Calculated properties

## Fr2Rb2CuAg3Te4 [Cm]
PET-MAD-S 1.6 (machine-learned potential) results
VRH shear modulus G: 12.53 GPa
VRH Young's modulus: 32.17 GPa
maximum phonon frequency at Γ (simulation cell): 155.7 cm⁻¹
alloy formation enthalpy from the P$\bar{3}$m1 parent compounds FrRbAg$_2$Te$_2$ and FrRbCu$_2$Te$_2$: 10.03 meV atom⁻¹
Voigt-Reuss-Hill Poisson ratio ν$_{VRH}$: 0.283
longitudinal wave speed c$_L$ in a polycrystal: 2.671 km s⁻¹

## InMn [P4/mmm]
SevenNet-0 (machine-learned potential) results
VRH shear modulus G: 30.98 GPa
VRH Young's modulus: 82.40 GPa
elastic stiffness c11: 105.2 GPa
elastic stiffness c12: 51.59 GPa
elastic stiffness c13: 80.05 GPa
elastic stiffness c33: 113.9 GPa

## AlGa$_2$Zr$_6$ [P$\bar{6}$2m]
PET-OMAD-S (machine-learned potential) results
VRH shear modulus G: 32.84 GPa
VRH Young's modulus: 88.60 GPa
elastic stiffness c11: 143.6 GPa
elastic stiffness c12: 75.76 GPa
elastic stiffness c13: 85.30 GPa
elastic stiffness c33: 107.7 GPa

## CoRu$_2$W [Pmm2]
SevenNet-l3i5 (machine-learned potential) results
VRH shear modulus G: 88.52 GPa
VRH Young's modulus: 240.8 GPa
Voigt-Reuss-Hill Poisson ratio ν$_{VRH}$: 0.360
longitudinal wave speed c$_L$ in a polycrystal: 5.477 km s⁻¹
transverse wave speed c$_T$ in a polycrystalline solid: 2.562 km s⁻¹
θ$_D$ from elastic constants: 358.9 K

## W2Ru2Cu3Ni [Cm]
MACE-MPA-0 (machine-learned potential) results
VRH shear modulus G: 85.69 GPa
VRH Young's modulus: 230.5 GPa
maximum phonon frequency at Γ (simulation cell): 243.7 cm⁻¹
energy relative to the Fmmm ordering: -5.103 meV atom⁻¹
Voigt-Reuss-Hill Poisson ratio ν$_{VRH}$: 0.345
longitudinal wave speed c$_L$ in a polycrystal: 5.316 km s⁻¹

## Cd$_6$Si$_2$N [Fm$\bar{3}$m]
PET-OMAD-S (machine-learned potential) results
VRH shear modulus G: 14.26 GPa
VRH Young's modulus: 40.31 GPa
elastic stiffness c11: 104.0 GPa
elastic stiffness c12: 63.94 GPa
elastic stiffness c44: 11.33 GPa
Voigt-Reuss-Hill Poisson ratio ν$_{VRH}$: 0.413

## PdBaGe$_2$ [R$\bar{3}$m]
PET-OMat-S (machine-learned potential) results
VRH shear modulus G: 20.53 GPa
VRH Young's modulus: 55.11 GPa
elastic stiffness c11: 106.0 GPa
elastic stiffness c12: 63.97 GPa
elastic stiffness c13: 29.34 GPa
elastic stiffness c33: 82.70 GPa

## Al$_3$GaInP$_5$ [R3m]
PET-MAD-S 1.6 (machine-learned potential) results
VRH shear modulus G: 43.46 GPa
VRH Young's modulus: 109.5 GPa
elastic stiffness c11: 141.1 GPa
elastic stiffness c12: 47.23 GPa
elastic stiffness c13: 37.71 GPa
elastic stiffness c33: 158.3 GPa

## Zn$_3$MgSe$_2$Te$_2$ [Cmm2]
DFT-PBEsol results
VRH shear modulus G: 21.43 GPa
VRH Young's modulus: 56.51 GPa
Voigt-Reuss-Hill Poisson ratio ν$_{VRH}$: 0.318
longitudinal wave speed c$_L$ in a polycrystal: 4.002 km s⁻¹
transverse wave speed c$_T$ in a polycrystalline solid: 2.065 km s⁻¹

## Zn$_5$Au [Cmmm]
MACE-MPA-0 (machine-learned potential) results
VRH shear modulus G: 16.96 GPa
VRH Young's modulus: 47.59 GPa
Voigt-Reuss-Hill Poisson ratio ν$_{VRH}$: 0.403
longitudinal wave speed c$_L$ in a polycrystal: 3.310 km s⁻¹
transverse wave speed c$_T$ in a polycrystalline solid: 1.333 km s⁻¹
θ$_D$ from elastic constants: 181.5 K

## PbSnSr$_2$Si [Pm]
PET-MAD-S 1.6 (machine-learned potential) results
VRH shear modulus G: 17.06 GPa
VRH Young's modulus: 44.17 GPa
Voigt-Reuss-Hill Poisson ratio ν$_{VRH}$: 0.295
longitudinal wave speed c$_L$ in a polycrystal: 3.210 km s⁻¹
transverse wave speed c$_T$ in a polycrystalline solid: 1.732 km s⁻¹
θ$_D$ from elastic constants: 183.4 K

## Cs$_2$TeO$_3$ (caesium tellurite) [P321]
DFT-r2SCAN results
VRH shear modulus G: 7.90 GPa
VRH Young's modulus: 21.08 GPa
elastic stiffness c11: 36.54 GPa
elastic stiffness c12: 19.25 GPa
elastic stiffness c13: 11.95 GPa

## Au2Cu3NiGa2 [Amm2], on the lattice of Au2Cu3NiSn2
MACE-MPA-0 (machine-learned potential) results
VRH shear modulus G: 11.31 GPa
VRH Young's modulus: 31.49 GPa
Voigt-Reuss-Hill Poisson ratio ν$_{VRH}$: 0.392
longitudinal wave speed c$_L$ in a polycrystal: 2.516 km s⁻¹
transverse wave speed c$_T$ in a polycrystalline solid: 1.059 km s⁻¹
θ$_D$ from elastic constants: 141.2 K

## Rb2SrSn2Se4 [C2/m]
DFT-PBEsol results
VRH shear modulus G: 10.87 GPa
VRH Young's modulus: 27.96 GPa
Voigt-Reuss-Hill Poisson ratio ν$_{VRH}$: 0.286
longitudinal wave speed c$_L$ in a polycrystal: 2.791 km s⁻¹
transverse wave speed c$_T$ in a polycrystalline solid: 1.527 km s⁻¹

## Li$_2$BrClF$_8$ [P$\bar{4}$]
DFT-PBEsol results
VRH shear modulus G: 4.29 GPa
VRH Young's modulus: 11.05 GPa
maximum phonon frequency at Γ (simulation cell): 569.7 cm⁻¹
alloy formation enthalpy from the I$\bar{4}$ parent compounds LiBrF$_4$ and LiClF$_4$: 1.506 meV atom⁻¹
Voigt-Reuss-Hill Poisson ratio ν$_{VRH}$: 0.289
longitudinal wave speed c$_L$ in a polycrystal: 2.421 km s⁻¹

## Ti$_2$ScNaO$_6$ [R3]
SevenNet-l3i5+D3(BJ) (machine-learned potential) results
VRH shear modulus G: 51.67 GPa
VRH Young's modulus: 137.6 GPa
elastic stiffness c11: 263.2 GPa
elastic stiffness c12: 124.6 GPa
elastic stiffness c13: 73.77 GPa
elastic stiffness c33: 189.0 GPa